1. NiPd2Cu5 (I4/mmm): r2SCAN mass density 9.99 g/cm³, E_compound − E_competing phases 45 meV per atom, cohesive energy (E_coh) 4.09 eV atom⁻¹, DOS at EF 0.50 per eV per atom
2. UReO6 (P21/m): r²SCAN+rVV10 mass density 7.16 g/cm³, cohesive energy (E_coh) 6.36 eV atom⁻¹
3. TlSe-type In0.5Ga0.5Te: r²SCAN+rVV10 mass density 6.12 g/cm³, E_compound − E_competing phases 79 meV per atom, cohesive energy (E_coh) 3.02 eV atom⁻¹, DOS at EF 0.05 per eV per atom
4. amorphous Si59Mg41 oxynitride with 36% N: r²SCAN+rVV10 (remark: a learned potential made the glass) ρ 2.876 g/cm³, elastic modulus (E) 144.026 GPa, avg. CN of cations 4.319, average bond length 1.858 angstrom, energy of formation from the elements -2.286 eV atom⁻¹
5. MgY3N (Pm-3m), -3% biaxial strain in the (001) plane: r2SCAN mass density 4.537 g/cm³, ⟨dNN⟩ 2.588 angstrom, shortest Mg–neighbor distance in the first coordination shell 3.347 angstrom, longest Mg–neighbour distance in the first coordination sphere 3.436 angstrom, relative change in the (001) interplanar spacing 2.107 %
6. K4BeP2 (R-3m): r2SCAN mass density 1.68 g/cm³, E_compound − E_competing phases -64 meV per atom, cohesive energy (E_coh) 2.52 eV atom⁻¹
7. Ag2CuF5 (Pbam): r2SCAN mass density 6.34 g/cm³
8. Ca2YMoO5N (Cmc21): r2SCAN mass density 4.14 g/cm³, E_compound − E_competing phases 39 meV per atom, cohesive energy (E_coh) 6.07 eV atom⁻¹
9. amorphous In0.81Ge0.19O1.59: r²SCAN+rVV10 (remark: a learned potential made the glass) ρ 6.567 g/cm³, elastic modulus (E) 103.033 GPa, avg. CN of cations 5.603, average bond length 2.116 angstrom, energy of formation from the elements -1.789 eV atom⁻¹
10. amorphous Si0.52Al0.48O1.76: r²SCAN+rVV10 (remark: a learned potential made the glass) ρ 2.58 g/cm³
11. Rh2Au2Hg2Cd3 (Cmmm): r2SCAN mass density 13.41 g/cm³, cohesive energy (E_coh) 2.52 eV atom⁻¹, DOS at EF 0.356 per eV per atom
12. amorphous As0.47Te0.53: r²SCAN+rVV10 ρ 5.345 g/cm³, average CN 2.523, average bond length 2.640 angstrom, energy of formation from the elements 0.116 eV atom⁻¹
13. YCrWO6 (Pna21): r2SCAN mass density 6.79 g/cm³, E_compound − E_competing phases -19 meV per atom, cohesive energy (E_coh) 6.50 eV atom⁻¹
14. La2Pt3CuGe4 (P-4m2): r2SCAN mass density 10.5 g/cm³
15. Mn2VS3 (P63/mcm): r²SCAN+rVV10 mass density 4.32 g/cm³, E_compound − E_competing phases 11 meV per atom, cohesive energy (E_coh) 4.68 eV atom⁻¹
16. HgSe (Pnma): r2SCAN mass density 8.03 g/cm³, E_compound − E_competing phases 31 meV per atom, cohesive energy (E_coh) 1.73 eV atom⁻¹ [measured: HgSe (F-43m): cohesive energy = 1.82 eV per atom (298 K); HgSe (sphalerite, F-43m): density = 8.25 g/cm³]